CoAu2Ni2 (I4mm) by DFT-LDA (remark: another spin order may be lower) => magnetic moment 2.56 μB/formula unit
FeCo3 (Pm-3m) by AM05 => magnetic moment 7.39 μB/formula unit